Calculated properties

crystal  symmetry  functional  heat of formation [eV atom⁻¹]
Zn4Mo  Im-3m  MACE-MPA-0 (machine-learned potential)  0.53